According to r²SCAN, As migration by the interstitial mechanism in Ga2O3 (β-phase, charge +3) (remark: this method missed its lab check) has a migration energy along the [0 1 0] direction of 0.72 eV.

According to r²SCAN, Co2B in C2/m has a formation energy per atom of -0.15 eV/atom.

According to r²SCAN, GaSb₃(PO₄)₆ in R3, no. 146 has a maximum squared thickness-shear coupling factor of 0.0 %, a maximum effective transverse piezoelectric stress constant of a clamped thin film of 0.03 C m⁻² and a highest piezoelectric harvester figure of merit of 0.02 GPa.

At the HSE level, C6H8Li2O4 in P-1 shows a calculated bandgap energy of 6.70 eV.

At the r²SCAN level, Sc₄Zr₂In₃N₃ in C2/c, no. 15 shows a Sc 3d PDOS at E_F (states/eV/Sc atom) of 0.48, a Zr 4d PDOS at E_F (states/eV/Zr atom) of 0.70, an In 5s PDOS at E_F (states/eV/In atom) of 0.038, an In 5p PDOS at E_F (states/eV/In atom) of 0.20 and a N 2p PDOS at E_F (states/eV/N atom) of 0.044.

At the r²SCAN level, YRhGa6 in P4/mmm shows a n(Ga 4p) per atom summed over filled states of 2.1 and a Ga 4p-band center vs. E_F (occupied states) of -3.92 eV.

According to r²SCAN, Y₃Rh₉B₂As in P3̄m1, no. 164 has a n(Y 4d) per atom summed over filled states of 1.8, an Y 4d-band center vs. E_F (occupied states) of -2.58 eV, a n(Rh 4d) per atom summed over filled states of 8.3, a Rh 4d-band center vs. E_F (occupied states) of -2.46 eV, a n(B 2p) per atom summed over filled states of 2.4 and a B 2p-band center vs. E_F (occupied states) of -4.55 eV.

According to MACE-MPA-0 (machine-learned potential), TiVCN in P4mm, no. 99 has a cell volume per atom of 9.4 Å^3/atom.